Computed values

## trigonal Ga<sub>2</sub>LaMgPd<sub>2</sub> (space group P-3m1)
r2SCAN results
energy above the convex hull: 24 meV atom⁻¹
atomisation energy per atom: 4.04 eV per atom
total DOS at the Fermi energy: 0.47 per eV per atom
bare Sommerfeld coefficient: 6.60 mJ/(mol K²)
density: 7.23 g/cc

## tetragonal In<sub>2</sub>La<sub>9</sub>Sc (space group P4/mmm)
r2SCAN results
energy above the convex hull: 30 meV atom⁻¹
atomisation energy per atom: 3.91 eV per atom
total DOS at the Fermi energy: 1.03 per eV per atom
bare Sommerfeld coefficient: 29.2 mJ/(mol K²)
density: 6.36 g/cc

## ThAgSn (space group P63/mmc)
r2SCAN results
energy above the convex hull: 0.0 meV atom⁻¹
atomisation energy per atom: 4.49 eV per atom
total DOS at the Fermi energy: 0.54 per eV per atom
bare Sommerfeld coefficient: 3.84 mJ/(mol K²)
density: 9.99 g/cc
spin-orbit-corrected formation energy per atom: -0.468 eV per atom

## monoclinic AgBa<sub>3</sub>In<sub>3</sub> (space group C2/m)
r2SCAN results
energy above the convex hull: 66 meV atom⁻¹
atomisation energy per atom: 2.78 eV per atom
total DOS at the Fermi energy: 0.98 per eV per atom
bare Sommerfeld coefficient: 16.10 mJ/(mol K²)
density: 5.60 g/cc